Simulation summary

| compound | symmetry | functional | optical birefringence | optical index n |
|---|---|---|---|---|
| MgCdSi2As4 | Pc | r2SCAN, of the electrons alone, at long wavelengths | 0.055 | 3.113 |
| CuGaGe2P4 | I-4, No. 82 | r2SCAN, of the electrons alone, at long wavelengths | 0.038 | 3.563 |
| ScSn3F9 | R-3 | r2SCAN, of the electrons alone, at long wavelengths | 0.054 | 1.719 |
| KAg2SbS4 | I-42m, No. 121 | r2SCAN, of the electrons alone | 0.257 | 2.465 |
| AgSiP | R3m | HSE06, of the electrons alone, at long wavelengths | 0.142 | 3.260 |
| Sb2O2(CO3) | C2221 | r2SCAN, of the electrons alone, at long wavelengths | 0.081 | 2.370 |
| LiVRhGa | F-43m, No. 216 | r2SCAN, of the electrons alone, at long wavelengths | 0.000 | 5.710 |
| LiSbTe2 | R-3m, No. 166 | r2SCAN, of the electrons alone, at long wavelengths | 1.028 | 4.150 |
| cubic Cu2Te | - | HSE06, of the electrons alone, at long wavelengths | 0.000 | 3.580 |
| RbAsF6 | R-3, No. 148 | r2SCAN, of the electrons alone, at long wavelengths | 0.012 | 1.422 |
| Sb2SiO5 | C2/c | r2SCAN, of the electrons alone, at long wavelengths | 0.122 | 2.051 |
| SnAs2Se4 | R-3m | r2SCAN, of the electrons alone, at long wavelengths | 1.492 | 5.660 |